First-principles data

Zr₈ON₁₀ [R3̄m, no. 166] by DFT-r2SCAN => unit cell volume (hexagonal axes, Z = 3) 700.0 Å³
TaAlCu4 [F-43m] by DFT-r2SCAN => unit cell volume 314.3 Å³, number of atoms in the cell 24, volume per atom 13.10 Å³
In₂V₂C [P6₃/mmc, no. 194] by PET-OMat-S (machine-learned potential) => unit cell volume (10 atoms) 157.9 Å³
BiAlO2S [P4mm] by DFT-HSE06 => unit cell volume 76.10 Å³, number of formula units Z 1, volume per atom 15.22 Å³
MoWSe₃S [P3m1, no. 156] by optB88-vdW => unit-cell volume 123.5 Å³, number of formula units Z 1
SnCd₂Ti [P4/mmm, no. 123] by LAK => cell volume V 85.47 Å³, number of formula units Z 1
Ga₄LaCa [P6/mmm, no. 191] by vdW-DF-cx => unit cell volume (6 atoms) 136.7 Å³, volume per atom 22.79 Å³
fluorite-type strontium fluoride by r²SCAN-L => conventional cell volume 194.3 Å³, number of formula units Z 4
HgCa₄SrBa₂ [P4/mmm, no. 123] by DFT-r2SCAN => conventional cell volume (8 atoms) 366.6 Å³
SnSiGe₂O₈ [C2, no. 5] by MACE-MPA-0 (machine-learned potential) => volume of the unit cell 406.1 Å³, number of formula units Z 2
LaIrPd [Imma] by DFT-PBEsol => unit-cell volume 225.3 Å³, number of formula units Z 4
VGeAs [I4mm, no. 107] by DFT-r2SCAN => unit cell volume 88.06 Å³, number of atoms in the cell 6
ScCu4Zn [F-43m] by rev-vdW-DF2 => cell volume (24 atoms) 329.6 Å³, volume per atom 13.73 Å³
cubic BaSnO3 [Pm-3m] by DFT-PBE => cell volume 75.29 Å³, number of atoms in the cell 5, volume per atom 15.06 Å³
Al₂CuMg [Cmcm, no. 63] by DFT-PBEsol => unit-cell volume (Z = 4) 258.8 Å³, volume per atom 16.18 Å³
CoMoTa₂ [Fm3̄m, no. 225] by MACE-MPA-0 (machine-learned potential) => unit cell volume 248.6 Å³, number of formula units Z 4